According to r2SCAN, Ag3Zr3S8 (space group R-3m) has a unscreened plasma energy of free electrons of 1.67 eV, a least unscreened plasma energy over polarisations of 1.52 eV, a lowest plasmon of 0.78 eV, a width of clear window above plasmon of 0.00 eV, a sunlight absorbed by an opaque piece of 71 % and a daylight through a 10 nm film of 48 %.
According to PBEsol, CdTa2O6 (space group P42/mnm) has a volume of 12 Å³/atom.
At the r2SCAN+rVV10 level, perovskite GdTiO3 shows a bulk modulus of 199 GPa.
At the r2SCAN level, ReB2-type OsB2 shows a plasma energy (a) of 3.1 eV and a plasma energy (c) of 4.9 eV.